Simulation summary

r2SCAN run on lead bromochloride (PbBrCl) (P4/nmm) finished: electron effective mass = 0.54 electron masses
r2SCAN run on ordered Rb1.5K1.5AgO (P-4m2) (remark: doubtful) finished: electron effective mass = 0.34 electron masses
GLLB-SC run on magnesium telluride (MgTe) (Cmc21) finished: electron effective mass = 0.21 electron masses
PBEsol run on ordered In0.5Al0.5P (P3m1), -1.6% biaxial strain in the (0001) plane finished: electron effective mass = 0.36 electron masses
PBEsol run on cadmium telluride (CdTe), -2% uniaxial strain along [111] finished: electron effective mass = 0.06 electron masses; vs expt.: unstrained CdTe (zincblende, F-43m): electron mass 0.1 m_e
r2SCAN run on beta-cristobalite SiO2 (I-42d), at 4 GPa finished: electron effective mass = 0.51 electron masses; vs expt.: SiO2 (amorphous): electron mass 0.5 m_e (film, tunnelling effective mass, thermally grown thin oxide, Fowler-Nordheim tunnelling)
PBEsol run on ordered Si0.5Ge0.5O2 (I41md) finished: electron effective mass = 0.34 electron masses
r2SCAN run on B2NP (P-4m2), -0.5% biaxial strain in the (001) plane finished: electron effective mass = 0.32 electron masses